DFT results

| compound | space group | method | result |
|---|---|---|---|
| LiNbO3-type manganese metastannate | - | PET-OMat-S (machine-learned potential) | unit cell volume (hexagonal axes, 30 atoms) 369.3 Å³ |
| KAlSeS | #5 | r2SCAN meta-GGA | unit cell volume 456.3 Å³; number of formula units Z 4 |
| MgHgSe2 | R3m | DFT (PBE) | unit cell volume (hexagonal axes) 345.4 Å³; number of formula units Z 3; volume per atom 28.79 Å³ |
| Sr2AlGeP | P21/m | r2SCAN meta-GGA | unit cell volume (10 atoms) 287.8 Å³; volume per atom 28.78 Å³ |
| Gd6TeO12 | R-3 | r2SCAN meta-GGA | unit cell volume (hexagonal axes, Z = 3) 808.8 Å³ |
| CsSbF6 | R-3 | RPBE | unit cell volume (hexagonal axes, 24 atoms) 532.1 Å³ |
| ZnGaSnBi3 | #5 | HSE06 hybrid DFT | unit cell volume 408.0 Å³; number of formula units Z 2 |
| Zr10AlIn6Sn | #162 | vdW-DF-cx | unit cell volume 391.6 Å³; number of atoms in the cell 18; volume per atom 21.76 Å³ |
| Li3MgHf8Zr4N16 | #123 | r2SCAN meta-GGA | unit cell volume (32 atoms) 361.3 Å³; volume per atom 11.29 Å³ |
| MgPd6Ga | #65 | r2SCAN meta-GGA | unit cell volume 239.4 Å³; number of atoms in the cell 16 |
| La2ScAgO | #123 | r2SCAN meta-GGA | unit cell volume (Z = 1) 116.2 Å³ |
| ScGaAl2O6 | #8 | DFT (PBEsol) | unit cell volume 198.0 Å³; number of formula units Z 2; volume per atom 9.898 Å³ |
| La2CrO4 | #139 | DFT (PBE) | unit cell volume (Z = 2) 188.9 Å³; volume per atom 13.49 Å³ |
| LaY2Co4In2 | #12 | r2SCAN meta-GGA | unit cell volume 376.0 Å³; number of atoms in the cell 18 |
| Ga3AlPAs3 | #156 | DFT (PBEsol) | unit cell volume 176.3 Å³; number of formula units Z 1; volume per atom 22.04 Å³ |
| cubic perovskite rubidium tin triiodide | - | r2SCAN meta-GGA | unit cell volume 241.2 Å³; number of atoms in the cell 5; volume per atom 48.25 Å³ |
| Rb2Na2MgZn3As4 | #42 | r2SCAN+D3(BJ) | unit cell volume 1169 Å³; number of formula units Z 4; volume per atom 24.36 Å³ |
| half-Heusler TaIrGe | - | PET-MAD-S 1.6 (machine-learned potential) | unit cell volume 215.5 Å³; number of formula units Z 4 |
| La3YIn4 | #123 | MACE-MPA-0 (machine-learned potential) | unit cell volume 239.4 Å³; number of formula units Z 1 |
| YSc3Al4N8 | R-3m | DFT (PBE) | unit cell volume (hexagonal axes, 48 atoms) 499.7 Å³ |
| Ag2MnSnTe4 | #121 | r2SCAN+rVV10 | unit cell volume (Z = 2) 517.6 Å³ |
| In4GaAs5 | #82 | mBEEF | unit cell volume 549.1 Å³; number of formula units Z 2 |
| Nb4B2SnP | P-6m2 | WC | unit cell volume (Z = 1) 119.9 Å³; volume per atom 14.99 Å³ |
| niobium monophosphide | #109 | PET-OMAD-S+D3(BJ) (machine-learned potential) | unit cell volume (Z = 4) 120.2 Å³; volume per atom 15.03 Å³ |